- orthorhombic Cs<sub>3</sub>Pt<sub>2</sub>Ge<sub>2</sub>Cl (#59): r²SCAN+rVV10 cell volume (Z = 2) 557.1 Å³
- LaAlTeSe (Pm): HSE06 unit cell volume 324.5 Å³, number of formula units Z 3, volume per atom 27.04 Å³